Computed values

Calculations on Li2Mg2HgCd5 (space group No. 38) with r2SCAN meta-GGA yield a total magnetic moment per formula unit of 0.00 μB.
With r2SCAN+rVV10, we obtain for Zn2NCl (space group No. 33) a magnetic moment per formula unit of 0.00 μB.
With r2SCAN meta-GGA, we obtain for Ca9In10Ge12O48 (space group F222) a magnetic moment of 0.00 μB per formula unit.
Calculations on NaHg3 (space group No. 194) with DFT (PBEsol) yield a total magnetic moment per formula unit of 0.00 μB.
With r2SCAN meta-GGA, we obtain for Y6Al2BC (space group Fm-3m) a total magnetic moment of 0.00 μB/formula unit.
With r2SCAN meta-GGA, we obtain for Fe5Ge2 (space group No. 166) a total magnetic moment of 12.58 μB/formula unit.
With r2SCAN meta-GGA, we obtain for BiCu3S3 (space group R3c) a net moment of 0.00 μB per formula unit.
With DFT (PBE), we obtain for Mn2IrPd (space group C2/m) a net moment of 0.00 μB per formula unit.
Calculations on MnTi5Nb18O36 (space group P3) with r2SCAN+U (remark: the magnetic order is undecided) yield a magnetic moment of 3.0 μB per formula unit.
Calculations on UCo4B (space group No. 191) with DFT-LDA (remark: doubtful) yield a total spin moment per formula unit of 0.72 μB.
With vdW-DF-cx, we obtain for cubic CaZrO3 a net moment of 0.00 μB per formula unit.
With r2SCAN meta-GGA, we obtain for Zn2AuAlSe4 (space group R-3m) a total spin moment of 0.00 μB per formula unit.